DFT (r2SCAN) predicts that RbAu(IO3)4 (#5) has a powder SHG coefficient of 8.09 pm/V, a d_max for E(2ω) ∥ E(ω) of 11.9 pm/V and a Miller δ of 0.320 pm/V. r²SCAN+rVV10 gives CsPOS2 (#52) an enthalpy of formation of -1.38 eV per atom. DFT (r2SCAN) gives hcp Al (sheared by +1.8% between the [0001] and [11-20] axes) an electronic density of states near the Fermi level (within about 0.2 eV) of 0.388 states/eV per atom and a mean Fermi velocity ⟨vF⟩ of 14.97 10⁵ m/s. DFT (r2SCAN) gives NiMnTe6 (R-3) a D(EF) of 0.56 per eV per atom. DFT (LDA) gives Ta7Ir (Pm-3) an average volume per atom of 16.9 Å3/atom. r²SCAN with spin–orbit coupling predicts that Fe3Co2Rh2 (#166) has a Co orbital magnetic moment (spin quantization axis along c) of 0.066 μB and a Co orbital moment for magnetization along the a axis of 0.070 μB. DFT (r2SCAN) predicts that TaNiP (#62) has a volume-normalized absorption cross section of a small nanosphere in water (400–700 nm) of 12 μm²/μm³ and a volume-normalized absorption cross section of a small nanosphere in water (700–1350 nm) of 5.2 μm²/μm³. r²SCAN+rVV10 gives CuAsS2 (#62) an average frequency weighted by the Cu partial VDOS of 130 cm⁻¹, an average frequency weighted by the As partial VDOS of 144 cm⁻¹ and an average frequency weighted by the S partial VDOS of 252 cm⁻¹. r²SCAN+rVV10 gives Ba2Ca2BiSbO (#107) an energy above the hull (EAH) of 1 meV atom⁻¹, an E_coh of 4.30 eV per atom, a mass per unit volume of 5.46 g/cm³ and an E_form (SOC) of -1.856 eV per atom. r²SCAN+rVV10 shifted to the HSE06 gap gives NiH3IO6·6H2O (#7) a refractive index at 589 nm normal to the ab plane of 1.60, a refractive index along the a axis at 589 nm of 1.62 and a refractive index at 589 nm for light polarized along b of 1.64. r²SCAN with spin–orbit coupling gives MgB2H6 (#1) a valence-band spin splitting of 0.00 meV and a conduction-band spin splitting Δc of 0.00 meV. DFT (r2SCAN) predicts that Ca3SF3 (R-3) has a mass-specific isochoric heat capacity at 298 K of 0.753 J g⁻¹ K⁻¹. WC gives TiMo5 (#65) (cell parameters taken from HfMo5) an electronic density of states near the Fermi level (within about 0.2 eV) of 0.503 states/eV per atom. DFT (PBEsol) gives Hf2MnAu9 (P4/mmm) a bulk modulus K of 159 GPa. hybrid DFT (HSE06) gives LiSr3FeO6 (R-3c) a largest unsigned sphere-projected magnetic moment among iron sites of 2.78 μB. SevenNet-l3i5 (machine-learned potential) gives ZrNi2Si2 (#139) (remark: without LO-TO splitting) a highest optical phonon frequency at Γ of 484 cm⁻¹. r²SCAN+rVV10 predicts that Ba3AuAs (#12) has a net magnetization of 0.14 Bohr magnetons per atom. DFT (r2SCAN) gives a randomly mixed alloy of Cr0.5V0.5B2 (#191) a ΔH_mix of 9.5 meV atom⁻¹, an Ω (regular solution model) of 0.114 eV per shared site, a mass per unit volume of 5.18 g/cm³ and a relative volume of mixing ΔV_mix/V_Vegard of 0.4 %. In the lab, V5W3O20 (monoclinic, R-Nb2O5 type, C2/m) shows a density of 5.18 g/cm³ (directly measured density). r²SCAN+U gives V5W3O20 (P-1) an energy above the hull (EAH) of 25 meV atom⁻¹ and a mass per unit volume of 5.27 g/cm³. DFT (r2SCAN) predicts that the (100) surface of Sr2Zr3O8 (C2/m) has a surface ionisation energy of 3.79 eV. hybrid DFT (HSE06) gives interstitial H in tetragonal PbTiO3 (P4mm) an E(+/0) - E_VBM of 2.74 eV, an E_CBM - E(+/0) of 0.38 eV, an E(0/−) - E_VBM of 2.99 eV and an E_CBM - E(0/−) of 0.13 eV. hybrid DFT (HSE06) gives ordered ThTa0.5Nb0.5N3 (#14) a computed direct band gap of 1.32 eV, a computed E_gap with SO coupling of 1.25 eV and a computed lowest direct bandgap including spin-orbit interaction of 1.25 eV. hybrid DFT (HSE06) predicts that Ba3YHf2O9 (#164) has a largest unsigned sphere-projected magnetic moment among oxygen sites of 0.14 μB. r²SCAN with HSE06 band edges gives Zn_i in rock-salt MgO (under the most favorable growth conditions for the defect) (remark: further charges may be stable) an E_form at the VBM (q = +1) of 6.08 eV and an E_form at the VBM (q = 0) of 11.71 eV. hybrid DFT (HSE06) gives K2CN2 (#12) an enthalpy of formation of -0.46 eV per atom. hybrid DFT (HSE06) predicts that In2Al4N3As3 (#156) (remark: doubtful: it includes the strain energy of another functional's geometry) has an enthalpy of formation of -0.35 eV per atom. rVV10 predicts that Li2ZrCl6 (#148) has a softest optical mode frequency at q = 0 (negative if unstable) of 87.00 cm⁻¹. r²SCAN+rVV10 predicts that NiV2Te5 (#63) has a principal component of the electric field gradient at the nickel site of -1.68 ×10²¹ V/m², an asymmetry parameter of the electric field gradient at Ni of 0.85, a magnitude of the Ni quadrupole coupling constant of 6.56 MHz, a highest nuclear quadrupole resonance frequency of nickel of 3.66 MHz, a principal component of the electric field gradient at the vanadium site of 3.17 ×10²¹ V/m² and an asymmetry parameter of the electric field gradient at V of 0.17. r²SCAN+rVV10 predicts that a P63/mmc Mg(10-10)/Ia-3 Dy2O3(110) junction (remark: this method failed a lab check: work of separation) has a work of separation per unit area of 1.29 J/m^2. r²SCAN+rVV10 gives Hf3Se2 (#139) an average volume per atom of 21.1 Å3/atom. r²SCAN+rVV10 with HSE06 band edges predicts that C2/c BiO2(111) on R-3m MgAl2Se4(0001) has a band offset VBM(BiO2) − VBM(MgAl2Se4) of -1.52 eV and a band offset CBM(BiO2) − CBM(MgAl2Se4) of -1.17 eV. ωB97X gives C24H15F6O8PTe8 (P-1) (remark: doubtful) a computed minimum vertical band gap of 3.449 eV.